First-principles data

Q: What does DFT (r2SCAN) give for InRhHf (space group Cmcm, orthorhombic)?
A: The energy above the convex hull is 83 meV atom⁻¹, the E_coh is 5.37 eV atom⁻¹, the N(EF) is 0.30 per eV per atom, the bare linear specific-heat coefficient γb is 2.10 mJ/(mol K²), the mass density is 11.83 g/cc and the formation energy with SOC is -0.639 eV atom⁻¹.